Ba3Lu2WO9 in P-3m1 (ion: H, by: interstitial, directions: 1) was studied in a search for hops corrected in HSE06 (with a learned potential, which alone relaxed some or all structures), where its migration barrier for interstitial H along the easiest path, by HSE06 equals 0.27 eV.